First-principles data

Compound; Space group; Theory; Result
Y3PtGa3Ge2; P-62m; DFT (r2SCAN); "interband ε2 (0.5 eV) 26; interband ε2 (0.75 eV) 21; interband ε2 (1 eV) 12; interband ε2 (1.25 eV) 17; interband ε2 (1.5 eV) 21; interband ε2 (2 eV) 23"
Ti2S3; R-3, No. 148; DFT (r2SCAN); "interband ε2 (0.5 eV) 29; interband ε2 (0.75 eV) 24; interband ε2 (1 eV) 25; interband ε2 (1.25 eV) 15; interband ε2 (1.5 eV) 9.3; interband ε2 (2 eV) 6.3"
La2Ag3Sn2; C2/m; DFT (r2SCAN); "interband ε2 (3 eV) 11; interband ε2 (5 eV) 7.0"
GdSnGe; Cmcm, No. 63; DFT (r2SCAN); "interband ε2 (0.5 eV) 60; interband ε2 (0.75 eV) 34; interband ε2 (1 eV) 22; interband ε2 (1.25 eV) 20; interband ε2 (1.5 eV) 17; interband ε2 (2 eV) 16"
Pd2CuAu; P4/mmm; DFT (r2SCAN); "interband ε2 (3 eV) 10; interband ε2 (5 eV) 5.0"
CaRh3Si2; Imma, No. 74; DFT (r2SCAN); "interband ε2 (3 eV) 8.8; interband ε2 (5 eV) 7.6"
Sc3NiSi2; Pnma, No. 62; DFT (r2SCAN); "interband ε2 (0.5 eV) 49; interband ε2 (0.75 eV) 36; interband ε2 (1 eV) 35; interband ε2 (1.25 eV) 28; interband ε2 (1.5 eV) 22; interband ε2 (2 eV) 15"
RhPt3Sb4; P2/m, No. 10; DFT (r2SCAN); "interband ε2 (0.5 eV) 71; interband ε2 (0.75 eV) 45; interband ε2 (1 eV) 33; interband ε2 (1.25 eV) 31; interband ε2 (1.5 eV) 27; interband ε2 (2 eV) 16"
Zr6AgAl; I4/mmm; DFT (r2SCAN); "interband ε2 (0.5 eV) 54; interband ε2 (0.75 eV) 45; interband ε2 (1 eV) 34; interband ε2 (1.25 eV) 34; interband ε2 (1.5 eV) 31; interband ε2 (2 eV) 20"
Pt5CdSb; P4/mmm, No. 123; DFT (r2SCAN); "interband ε2 (0.5 eV) 34; interband ε2 (0.75 eV) 46; interband ε2 (1 eV) 68; interband ε2 (1.25 eV) 44; interband ε2 (1.5 eV) 33; interband ε2 (2 eV) 29"
PtAgZn2; P4/mmm, No. 123; DFT (r2SCAN); "interband ε2 (0.5 eV) 52; interband ε2 (0.75 eV) 27; interband ε2 (1 eV) 20; interband ε2 (1.25 eV) 16; interband ε2 (1.5 eV) 13; interband ε2 (2 eV) 8.7"
NiIn3; Cmcm, No. 63; DFT (r2SCAN); "interband ε2 (3 eV) 20; interband ε2 (5 eV) 3.9"